According to DFT-r2SCAN, silicon hexaboride (SiB6) (R-3m) has a mean Si Bader volume of 10.1 Å³ and a mean B Bader volume of 9.1 Å³.
At the DFT-r2SCAN level, LaFeC2 (Cc) shows a mean La Bader volume of 19.6 Å³, a mean Fe Bader volume of 13.2 Å³ and a mean C Bader volume of 11.5 Å³.